compound	method	result
Sb₂Te₂Se/GeS van der Waals heterostructure	r²SCAN+rVV10 with HSE06 band edges	CBO (Sb₂Te₂Se relative to GeS) -1.33 eV
GaS/InSe van der Waals heterostructure	r²SCAN+rVV10 with HSE06 band edges	CBO (GaS relative to InSe) 0.527 eV
HfSe₂/HfSeS van der Waals heterostructure	r²SCAN+rVV10 with HSE06 band edges	CBO (HfSe₂ relative to HfSeS) -0.019 eV
TeO₂/MgAl₂Se₄ van der Waals heterostructure	r²SCAN+rVV10 with HSE06 band edges	CBO (TeO₂ relative to MgAl₂Se₄) 0.333 eV
HfS₂/MoₓW₁₋ₓS₂ (x = 0.75) van der Waals heterostructure	r²SCAN+rVV10 with HSE06 band edges	CBO (HfS₂ relative to Mo₀.₇₅W₀.₂₅S₂) -0.760 eV
WSe2 on GaS	r²SCAN+rVV10 with HSE06 band edges	CBO (WSe₂ relative to GaS) 0.00369 eV